Calculations on tetragonal CoPt4 in I4/mmm with r²SCAN yield a second-order elastic constant C11 of 461 GPa, a second-order elastic constant C12 of 128 GPa, a second-order elastic constant C13 of 195 GPa, a second-order elastic constant C33 of 332 GPa, a second-order elastic constant C44 of 80.2 GPa and a second-order elastic constant C66 of 44.1 GPa.

Calculations on orthorhombic lithium indium selenide with r2SCAN+rVV10 and r2SCAN yield a second-order elastic constant C11 of 58.0 GPa, a second-order elastic constant C12 of 28.4 GPa, a second-order elastic constant C13 of 22.6 GPa, a second-order elastic constant C22 of 50.5 GPa, a second-order elastic constant C23 of 21.8 GPa and a second-order elastic constant C33 of 64.9 GPa.

With r2SCAN+rVV10, we obtain for orthorhombic bismuth(III) selenide a second-order elastic constant C11 of 33.2 GPa, a second-order elastic constant C12 of 19.4 GPa, a second-order elastic constant C13 of 17.7 GPa, a second-order elastic constant C22 of 78.5 GPa, a second-order elastic constant C23 of 26.5 GPa and a second-order elastic constant C33 of 61.7 GPa.

Calculations on triclinic BaV3O8 in P-1 with r2SCAN+U yield a second-order elastic constant C45 of -1.1 GPa, a second-order elastic constant C46 of 2.6 GPa and a second-order elastic constant C56 of -23.1 GPa.

Calculations on triclinic C20H20Cl2N4PtS4 in P-1 with r2SCAN+rVV10 yield a second-order elastic constant C45 of -0.4 GPa, a second-order elastic constant C46 of 1.1 GPa and a second-order elastic constant C56 of 1.3 GPa.

Calculations on monoclinic Sc4Pt2Zn5 in P2/m with r²SCAN yield a second-order elastic constant C44 of 35.9 GPa, a second-order elastic constant C55 of 47.5 GPa, a second-order elastic constant C66 of 7.2 GPa, a second-order elastic constant C15 of -4.0 GPa, a second-order elastic constant C25 of -0.3 GPa and a second-order elastic constant C35 of 0.3 GPa.

With r²SCAN, we obtain for tetragonal NiCu2Zn5 in I4/mmm a second-order elastic constant C11 of 170 GPa, a second-order elastic constant C12 of 103 GPa, a second-order elastic constant C13 of 129 GPa, a second-order elastic constant C33 of 146 GPa, a second-order elastic constant C44 of 87.1 GPa and a second-order elastic constant C66 of 66.5 GPa.

Calculations on Heusler Ni2TiGa in Fm-3m with r²SCAN yield a second-order elastic constant C11 of 217 GPa, a second-order elastic constant C12 of 169 GPa and a second-order elastic constant C44 of 98.3 GPa.

Calculations on orthorhombic YScGa3 in Cmcm with r²SCAN yield a second-order elastic constant C44 of 64.6 GPa, a second-order elastic constant C55 of 66.3 GPa and a second-order elastic constant C66 of 47.5 GPa.

With r²SCAN, we obtain for triclinic PdAlF6 in P-1 a second-order elastic constant C45 of -5.4 GPa, a second-order elastic constant C46 of 15.6 GPa and a second-order elastic constant C56 of 27.3 GPa.

Calculations on monoclinic C2H4K2N2O5 in P2_1/c with r2SCAN+rVV10 yield a second-order elastic constant C44 of 9.8 GPa, a second-order elastic constant C55 of 7.7 GPa, a second-order elastic constant C66 of 12.0 GPa, a second-order elastic constant C15 of 2.0 GPa, a second-order elastic constant C25 of -4.1 GPa and a second-order elastic constant C35 of -2.2 GPa.

Calculations on Zn3Ga2Al2 in P-1 with r²SCAN yield a second-order elastic constant C11 of 142 GPa, a second-order elastic constant C12 of 51.5 GPa, a second-order elastic constant C13 of 53.7 GPa, a second-order elastic constant C22 of 88.9 GPa, a second-order elastic constant C23 of 60.3 GPa and a second-order elastic constant C33 of 107 GPa.

Calculations on La4YMg5 in P4/mmm with r²SCAN yield a second-order elastic constant C11 of 46.4 GPa, a second-order elastic constant C12 of 30.9 GPa, a second-order elastic constant C13 of 29.1 GPa, a second-order elastic constant C33 of 43.2 GPa, a second-order elastic constant C44 of 36.7 GPa and a second-order elastic constant C66 of 40.8 GPa.

Calculations on hexagonal Ca2Sn3O8 in P6_3mc with r²SCAN yield a second-order elastic constant C11 of 220 GPa, a second-order elastic constant C12 of 108 GPa, a second-order elastic constant C13 of 79.9 GPa, a second-order elastic constant C33 of 122 GPa and a second-order elastic constant C44 of 25.5 GPa.

Calculations on monoclinic Nb3VIr4 in P2/m with r²SCAN yield a second-order elastic constant C11 of 461 GPa, a second-order elastic constant C12 of 179 GPa, a second-order elastic constant C13 of 189 GPa, a second-order elastic constant C22 of 471 GPa, a second-order elastic constant C23 of 159 GPa and a second-order elastic constant C33 of 457 GPa.

Calculations on triclinic C4H10ClNO in P-1 with r2SCAN+rVV10 yield a second-order elastic constant C44 of 6.3 GPa, a second-order elastic constant C55 of 10.5 GPa, a second-order elastic constant C66 of 6.7 GPa, a second-order elastic constant C14 of -2.4 GPa, a second-order elastic constant C15 of -5.2 GPa and a second-order elastic constant C16 of 0.8 GPa.

With r²SCAN, we obtain for rhombohedral Sr6YGa(BO3)6 in R-3 a second-order elastic constant C11 of 143 GPa, a second-order elastic constant C12 of 49.9 GPa, a second-order elastic constant C13 of 60.8 GPa, a second-order elastic constant C33 of 208 GPa, a second-order elastic constant C44 of 46.8 GPa and a second-order elastic constant C14 of -1.5 GPa.

Calculations on orthorhombic AgBi2InS5 in Cmc2_1 with r²SCAN yield a second-order elastic constant C11 of 96.0 GPa, a second-order elastic constant C12 of 33.5 GPa, a second-order elastic constant C13 of 23.0 GPa, a second-order elastic constant C22 of 47.9 GPa, a second-order elastic constant C23 of 25.2 GPa and a second-order elastic constant C33 of 58.2 GPa.

With r²SCAN, we obtain for monoclinic Ca2Mg3Pt2In in Cm a second-order elastic constant C44 of 43.6 GPa, a second-order elastic constant C55 of 25.3 GPa, a second-order elastic constant C66 of 31.2 GPa, a second-order elastic constant C15 of -1.2 GPa, a second-order elastic constant C25 of 2.2 GPa and a second-order elastic constant C35 of 2.2 GPa.

With r²SCAN, we obtain for AgBiOF2 in Cmcm a second-order elastic constant C44 of 31.6 GPa, a second-order elastic constant C55 of 31.2 GPa and a second-order elastic constant C66 of 23.1 GPa.

With r2SCAN+U, we obtain for triclinic FeIn2TiO6 in P1 a second-order elastic constant C24 of 5.1 GPa, a second-order elastic constant C25 of -2.6 GPa, a second-order elastic constant C26 of -1.1 GPa, a second-order elastic constant C34 of 2.0 GPa, a second-order elastic constant C35 of -8.1 GPa and a second-order elastic constant C36 of -3.0 GPa.

Calculations on kesterite AgCuZnSnSe4 with r2SCAN+rVV10 yield a second-order elastic constant C16 of 0.9 GPa.

Calculations on monoclinic Zn3V2TeO10 in P2_1/c with r²SCAN yield a second-order elastic constant C11 of 107 GPa, a second-order elastic constant C12 of 72.8 GPa, a second-order elastic constant C13 of 34.4 GPa, a second-order elastic constant C22 of 125 GPa, a second-order elastic constant C23 of 56.0 GPa and a second-order elastic constant C33 of 95.3 GPa.

With r²SCAN, we obtain for CeHf7O16 in P-1 a second-order elastic constant C45 of 6.3 GPa, a second-order elastic constant C46 of -9.1 GPa and a second-order elastic constant C56 of 19.4 GPa.